Computed values

SSeW [P-3m1] | MACE-MPA-0+D3(BJ) (machine-learned potential) | volume of the unit cell (6 atoms): 113.7 Å³ | volume per atom: 18.95 Å³
Ir2TaV [I-4m2] | rMS-RPBEl | unit-cell volume (8 atoms): 117.8 Å³ | volume per atom: 14.73 Å³
WFe2B2 [P4/mbm] | r2SCAN | cell volume: 388.8 Å³ | number of atoms in the cell: 40
InHfS4Cl [Pmmn] | r2SCAN+rVV10 | unit cell volume: 321.0 Å³ | number of atoms in the cell: 14 | volume per atom: 22.93 Å³